With r2SCAN, we obtain for the (100) surface of Pt3Cu4 (space group C2/m) (5.2 Å film) a calculated electronic band gap of 0.0 eV.
Calculations on Rb2In4O7 (space group P-31m) with r2SCAN yield a calculated electronic band gap of 2.1 eV.
Calculations on BeZnSi2SbP3 (space group P1) with HSE06 yield a calculated electronic band gap of 1.5 eV.
With r2SCAN, we obtain for Hf4RuRh3 (space group Amm2) a calculated electronic band gap of 0.0 eV.
With HSE06, we obtain for Rb2Cd2Se2S (space group C2/m) a calculated electronic band gap of 2.3 eV.
Calculations on RbGe2N3 (space group Cmc21) with HSE06 yield a calculated electronic band gap of 2.8 eV.
Calculations on Hf3TaNi4GaSn3 (space group P-42m) with HSE06 yield a calculated electronic band gap of 0.6 eV.
Experimentally, Al2O3 (phase not stated) has a band gap of 8.7 eV (approximate value). With r2SCAN, we obtain for Al2O3 (space group Pbca) a calculated electronic band gap of 6.7 eV.